Within r2SCAN+rVV10, glassy 57.3Al2O3·29.1SiO2·13.7La2O3 (remark: a learned potential made the glass; this method failed its lab check; its conductivities tend to be low) is found to have a Allen-Feldman thermal conductivity at 300 K of 1.01 W/(m K) and a thermal diffusivity at 300 K of 0.452 mm²/s.

YbCuPb in P63/mmc was studied in r2SCAN meta-GGA (remark: metallic, and in good metals electrons carry most of the heat), where its bulk over shear modulus equals 1.84, its longitudinal sound speed equals 3.04 km/s, its transverse sound speed equals 1.70 km/s, its mean sound speed equals 1.90 km/s, its Debye temperature equals 200 K and its minimum lattice thermal conductivity equals 0.45 W/(m K).